Simulation summary

r²SCAN gives scheelite-type yttrium orthoarsenate an elastic stiffness constant C16 of 25.4 GPa. r²SCAN gives ZrTaSi in Pnma an elastic stiffness constant C44 of 120 GPa, an elastic stiffness constant C55 of 85.9 GPa and an elastic stiffness constant C66 of 135 GPa. r2SCAN+rVV10 predicts that C6H6AgNO3S in P2_1/c has an elastic stiffness constant C46 of 1.1 GPa. r²SCAN gives AsPO5 in C2/c an elastic stiffness constant C44 of 56.7 GPa, an elastic stiffness constant C55 of 142 GPa, an elastic stiffness constant C66 of 77.4 GPa, an elastic stiffness constant C15 of 25.8 GPa, an elastic stiffness constant C25 of 35.5 GPa and an elastic stiffness constant C35 of -21.8 GPa. r²SCAN gives ZrCoNiSn in F-43m an elastic stiffness constant C11 of 219 GPa, an elastic stiffness constant C12 of 117 GPa and an elastic stiffness constant C44 of 85.3 GPa. r2SCAN+rVV10 gives Ta3Te4S2 in C2/m an elastic stiffness constant C44 of 36.7 GPa, an elastic stiffness constant C55 of 22.3 GPa, an elastic stiffness constant C66 of 25.7 GPa, an elastic stiffness constant C15 of 5.8 GPa, an elastic stiffness constant C25 of 6.0 GPa and an elastic stiffness constant C35 of 30.4 GPa. r²SCAN gives SrLa2RhO6 in P2_1/c an elastic stiffness constant C44 of 49.1 GPa, an elastic stiffness constant C55 of 35.1 GPa, an elastic stiffness constant C66 of 70.4 GPa, an elastic stiffness constant C15 of 0.1 GPa, an elastic stiffness constant C25 of 21.3 GPa and an elastic stiffness constant C35 of -11.6 GPa. r²SCAN predicts that Li4TeO5 in P-1 has an elastic stiffness constant C44 of 60.3 GPa, an elastic stiffness constant C55 of 66.3 GPa, an elastic stiffness constant C66 of 51.3 GPa, an elastic stiffness constant C14 of -0.8 GPa, an elastic stiffness constant C15 of 11.0 GPa and an elastic stiffness constant C16 of -4.3 GPa. r²SCAN gives NiCu4Au3 in I4/mmm an elastic stiffness constant C11 of 218 GPa, an elastic stiffness constant C12 of 144 GPa, an elastic stiffness constant C13 of 147 GPa, an elastic stiffness constant C33 of 189 GPa, an elastic stiffness constant C44 of 68.1 GPa and an elastic stiffness constant C66 of 71.4 GPa. r2SCAN+rVV10 predicts that Au2SiS3 in Cmc2_1 has an elastic stiffness constant C11 of 23.0 GPa, an elastic stiffness constant C12 of 17.1 GPa, an elastic stiffness constant C13 of 17.7 GPa, an elastic stiffness constant C22 of 71.8 GPa, an elastic stiffness constant C23 of 35.4 GPa and an elastic stiffness constant C33 of 63.3 GPa. r2SCAN+rVV10 gives TiSnS4 in C2/m an elastic stiffness constant C11 of 34.3 GPa, an elastic stiffness constant C12 of 17.9 GPa, an elastic stiffness constant C13 of 26.8 GPa, an elastic stiffness constant C22 of 148 GPa, an elastic stiffness constant C23 of 26.1 GPa and an elastic stiffness constant C33 of 92.5 GPa. r²SCAN predicts that LaCu2SnN in Cmcm has an elastic stiffness constant C44 of 59.5 GPa, an elastic stiffness constant C55 of 59.3 GPa and an elastic stiffness constant C66 of 44.6 GPa.